HSE06 + spin-orbit coupling run on Cu(C4H4N2)(SCN) (P2_1, no. 4), p-type conduction finished: maximum PF/τ at 300 K with a Seebeck coefficient of at least 100 μV/K in magnitude = 6.9 ×10¹⁰ W/(m K² s)
r2SCAN run on LaRu2Ge2 (I4/mmm, no. 139) finished: orientation-averaged linear CTE (100 K) = 5.8 10⁻⁶/K, orientation-averaged linear CTE (200 K) = 7.7 10⁻⁶/K, orientation-averaged linear CTE (300 K) = 8.3 10⁻⁶/K, orientation-averaged linear CTE (400 K) = 8.5 10⁻⁶/K, orientation-averaged linear CTE (500 K) = 8.6 10⁻⁶/K, orientation-averaged linear CTE (700 K) = 8.7 10⁻⁶/K
r2SCAN+rVV10 with HSE06 band edges run on chalcopyrite CuGaTe2 (I-42d, no. 122), Ga-on-Te antisite defect, Δμ at the growth limit of lowest defect ΔHf finished: E_f(q = -1, EF = E_VBM) = 2.72 eV, E_f(q = -2, EF = E_VBM) = 3.91 eV, E_f(q = -3, EF = E_VBM) = 5.52 eV
r2SCAN+rVV10 run on K2CuBr3 (Pnma, no. 62) finished: elastic tensor component C11 = 36.4 GPa, elastic tensor component C12 = 9.9 GPa, elastic tensor component C13 = 13.6 GPa, elastic tensor component C22 = 37.0 GPa, elastic tensor component C23 = 18.4 GPa, elastic tensor component C33 = 35.4 GPa
r2SCAN run on ordered PtGe0.5Si0.5 (P2_1/m, no. 11) finished: ωp = 4.56 eV, RMS Fermi velocity = 7.38 ×10⁵ m/s, ρ0 × λ = 18.4 ×10⁻¹⁶ Ω m², plasma frequency along the direction where it is lowest = 4.05 eV, largest principal plasma frequency = 4.82 eV, ρ × λ (best axis) = 16.1 ×10⁻¹⁶ Ω m²
r2SCAN+rVV10 run on I4/mmm BaO2(001) covered by Fm-3m MgO(100) finished: work of separation per unit area = 0.47 J m-2, minimum interfacial distance = 2.44 Å, interface dipole (ID) = 0.20 eV
r2SCAN+rVV10 run on C14Cl10 (P-1, no. 2) finished: Bader partial charge averaged over C sites = 0.12 e, Bader partial charge averaged over Cl sites = -0.17 e
SevenNet-0 (machine-learned potential) run on SnPbGe3Si3 (Pm, no. 6), +1.6% biaxial (001) strain at constant perpendicular cell length finished: lowest optical phonon frequency at Γ (imaginary shown as negative) = 41.59 cm-1
r2SCAN + spin-orbit coupling run on arsenopyrite-type RhP2 (remark: The undoped crystal's own electrons and holes change the coefficient by 10 μV/K or more up to 10¹⁹ per cm³ at 600 K and up to 10¹⁹ at 900 K, and the second set's often at heavier doping and lower temperature too. Those values hang on the gap, and on giving electrons and holes the same relaxation time. r2SCAN usually makes a gap too narrow. HSE06 gives these bands a gap of 0.81 eV) finished: σ/τ (undoped, best-conducting axis, 300 K) = 0.00088 ×10¹⁸ per Ω m s, σ/τ (undoped, best-conducting axis, 600 K) = 0.22 ×10¹⁸ per Ω m s, σ/τ (undoped, best-conducting axis, 900 K) = 1.8 ×10¹⁸ per Ω m s, electrical conductivity divided by relaxation time (undoped, second-best conducting axis, 300 K) = 0.00064 ×10¹⁸ per Ω m s, electrical conductivity divided by relaxation time (undoped, second-best conducting axis, 600 K) = 0.15 ×10¹⁸ per Ω m s, electrical conductivity divided by relaxation time (undoped, second-best conducting axis, 900 K) = 1.2 ×10¹⁸ per Ω m s
HSE06 run on Zn4GaSi (Pmmm, no. 47) finished: theoretical band gap = 0.0 eV
r2SCAN run on Ti2Rh3, (001)-oriented slab, thickness ≈ 8 Å, Co substituted for the outermost Rh (remark: doubtful) finished: density of electronic states g(E) within roughly 0.2 eV on either side of the Fermi level = 0.475 states/eV per atom, degree of spin polarisation around EF = 27.80 %, largest on-site spin moment = 1.452 μ_B
PBEsol run on Fe3Co2 (P-3m1, no. 164), (0001) in-plane biaxial strain of -3% finished: length of lattice vector a = 3.741 Å, c-axis lattice parameter = 4.877 Å, ρ_calc = 8.019 g/cm^3, average nearest-neighbor distance ⟨dNN⟩ = 2.319 Å, minimum first-shell coordination distance d_min of Fe = 2.296 Å, maximum distance from Fe to its first-shell neighbors = 2.777 Å
HSE06 run on Tl2SrTa2O7 (C2/m, no. 12) finished: theoretical Eg^dir = 3.71 eV, theoretical fundamental gap including spin–orbit effects = 2.79 eV, theoretical smallest direct gap including spin–orbit coupling (SOC) = 3.68 eV
r2SCAN run on Al2Se2S (Imm2, no. 44), (130) slab finished: surface energy γ = 0.5 J m-2
r2SCAN+rVV10 run on amorphous Sb24S76 (remark: a learned potential made the glass) finished: volumetric mass density = 3.307 g/cm^3, average bond length = 2.358 Å
r2SCAN+rVV10 with HSE06 band edges run on P6_3/mmc MnAs(10-10)/Pbam Ca2SnO4(101) interface (remark: this method failed a lab check: a barrier's change between two metals on one substrate) finished: n-type SBH = 1.30 eV, p-type SBH = 3.18 eV
r2SCAN run on PtGe4 (P4/nbm) finished: imaginary part of the dielectric constant due to interband transitions at 0.5 eV = 105, imaginary part of the dielectric constant due to interband transitions at 0.75 eV = 75, imaginary part of the dielectric constant due to interband transitions at 1 eV = 46, imaginary part of the dielectric constant due to interband transitions at 1.25 eV = 46, imaginary part of the dielectric constant due to interband transitions at 1.5 eV = 42, imaginary part of the dielectric constant due to interband transitions at 2 eV = 35
r2SCAN run on YSc(AsO4)2 (I-4m2, no. 119) finished: mean Bader atomic volume of yttrium = 11.4 Å³, mean Bader atomic volume of scandium = 8.6 Å³, mean Bader atomic volume of arsenic = 7.6 Å³, mean Bader atomic volume of oxygen = 14.1 Å³
r2SCAN run on Ag4Zn2Sn (I4/mmm, no. 139) finished: Vzz at the Sn nucleus = 2.91 ×10²¹ V/m², Sn-site field-gradient asymmetry parameter = 0.00
r2SCAN + spin-orbit coupling run on InI (Cmcm, no. 63) finished: intrinsic Seebeck coefficient along the a axis at 600 K = -387 uV/K, intrinsic Seebeck coefficient along the a axis at 900 K = -264 uV/K, Seebeck coefficient along b at zero doping and T = 600 K = -293 uV/K, Seebeck coefficient along b at zero doping and T = 900 K = -333 uV/K, intrinsic c-axis thermopower at 600 K = 202 uV/K, intrinsic c-axis thermopower at 900 K = 154 uV/K
r2SCAN+rVV10 run on Sc2SnSe4 (C2/m) finished: electron effective mass in a direction tilted 6 degrees from the a axis = 0.26 m_e, conduction-band effective mass along b = 0.53 m_e, electron mass 6° off the ab-plane normal = 0.70 m_e
r2SCAN+rVV10 run on C14H8Cl2N2O2 (P21/c) finished: electron effective mass me* along the a direction = 4.8 m_e, conduction-band effective mass along b = 11 m_e
r2SCAN run on ordered Mg0.25Hg0.75S (R3m, no. 160), +1% [1-100] uniaxial strain finished: E_strained − E_unstrained = 0.347 meV atom⁻¹, uniaxial stress (tension positive) = 0.463 GPa
r2SCAN+rVV10 run on Pb3Bi2Te6 (R-3m) finished: Bader partial charge averaged over Pb sites = 0.75 e, Bader partial charge averaged over Bi sites = 0.78 e, Bader partial charge averaged over Te sites = -0.64 e